Calculated properties

PET-OMAD-S (machine-learned potential) run on MgHfZrPd in P4mm (remark: without LO-TO splitting) finished: top optical phonon = 252 cm-1
r2SCAN, Reuss's bound at 300 K run on Al₁₆Sb₁₅Te in I4̄3m, No. 217 finished: Reuss bulk modulus at 300 K by r2SCAN = 50.9 GPa
r2SCAN meta-GGA run on Mo3B2 in P4/mbm finished: electrons per atom (filled shells, Mo 4d) = 5.1, band centre from the Fermi level (filled shells, Mo 4d) = -3.63 eV, electrons per atom (filled shells, B 2p) = 2.5, band centre from the Fermi level (filled shells, B 2p) = -4.70 eV
r2SCAN meta-GGA run on nickel indium sulfide (Ni₂InS₃) in Pc, No. 7 finished: density = 4.73 g/cm³
r2SCAN meta-GGA run on Ni₂CaSiAs in I4mm, No. 107 finished: interband ε2 (3 eV) = 11, interband ε2 (5 eV) = 6.7
HSE06 hybrid DFT run on La-Fe-Ru-Bi compound La₆FeRuBi₂ in R3m, No. 160 finished: density of states within about 0.4 eV of the Fermi level = 0.645 states/eV per atom, highest zone-centre vibration of the computed cell = 205.6 cm⁻¹
r2SCAN+rVV10 run on FrKNaSb in P-3m1 finished: energy above hull = 10 meV/atom, density = 4.01 g/cm³, formation energy with spin-orbit coupling = -0.552 eV/atom
r2SCAN meta-GGA run on La₂PN in P2/c, No. 13 finished: volume = 24.6 Å³/atom
r2SCAN+rVV10 with HSE06 band edges run on hafnium sulfide (HfS₂) in R3̄m, No. 166, S self-interstitial (Sᵢ) finished: transition level above valence band (+2/0) = 0.53 eV, transition level below conduction band (+2/0) = 1.29 eV, transition level above valence band (0/-2) = 1.78 eV, transition level below conduction band (0/-2) = 0.03 eV
r2SCAN+U run on manganese indium fluoride (MnInF₃) in Ama2, No. 40 finished: energy above hull = 126 meV/atom, density = 4.06 g/cm³
r2SCAN+U+rVV10 run on iridium vanadium iodide (IrVI₆) in P3̄1m, No. 162 finished: electron density of states mass = 3.6 m_e, effective density of conduction states at 300 K = 1.7e+20 per cm³, distance to the next conduction band of its spin = 0.81 eV, hole mass = 3.4 m_e, hole density of states mass = 3.4 m_e, effective density of valence states at 300 K = 1.6e+20 per cm³
r2SCAN meta-GGA run on SnGeSi6 in Pmm2, at 3 GPa finished: lowest optical phonon at the zone centre (negative if imaginary) = 74.52 cm⁻¹
HSE06 hybrid DFT run on GeSi4O10 in F222, neutral O vacancy (site 3 of 3), 30-atom cell finished: mean outward shift of the defect site's first shell of neighbours = -0.302 Å, largest shift of a host atom = 0.302 Å
r2SCAN meta-GGA run on CdGeAsP in Cc, No. 9 finished: elastic constant (C46) = -0.3 GPa
r2SCAN meta-GGA run on ZnCdS (Zn fraction 0.109) in F4̄3m, No. 216, random solid solution finished: volume = 24.7 Å³/atom
r2SCAN+rVV10 shifted to the HSE06 gap run on C₃₆H₂₀N₁₀O₁₀Pb₂ in P1̄, No. 2 finished: refractive index at 589 nm (at 22° from c) = 1.63, refractive index at 589 nm (at 40° from b) = 2.16, refractive index at 589 nm (at 54° from a) = 2.18
r2SCAN meta-GGA run on η-MgZn2 in P63/mmc, (10-10) surface, ending in half a plane of Zn over 2 Zn and Mg2Zn finished: surface energy = 1.07 J/m2
r2SCAN meta-GGA run on PdCaP₂O₇ in Imma, No. 74 finished: elastic constant (C44) = 55.2 GPa, elastic constant (C55) = 31.4 GPa, elastic constant (C66) = 23.9 GPa
HSE06+D3(BJ) run on CuS₂C₂O₆F₆ in P1̄, No. 2 finished: largest spin moment on one atom = 0.815 μB
r2SCAN meta-GGA run on Hf3Ta4Mo4Re in R3m finished: energy of formation = -0.16 eV/atom
Boltzmann equation in r2SCAN+U run on Fe2TiO5 in Cmcm (remark: without scattering by spins) finished: lattice thermal conductivity in r2SCAN+U at 300 K in the worst direction = 8.12 W/(m K)
r2SCAN meta-GGA run on V2Rh3Pt3 in P-6m2 (remark: metallic, and in good metals electrons carry most of the heat) finished: bulk over shear modulus = 2.47, longitudinal sound speed = 5.25 km/s, transverse sound speed = 2.69 km/s, mean sound speed = 3.01 km/s, Debye temperature = 372 K, minimum lattice thermal conductivity = 1.0 W/(m K)
r2SCAN meta-GGA run on Ti-Cu-Al compound Ti₃Cu₄Al₂ in P3̄m1, No. 164 finished: volume = 13.9 Å³/atom
r2SCAN meta-GGA run on Zr-Co-Ni compound Zr₈CoNi₂ in I4/mmm, No. 139 finished: energy of formation = -0.11 eV/atom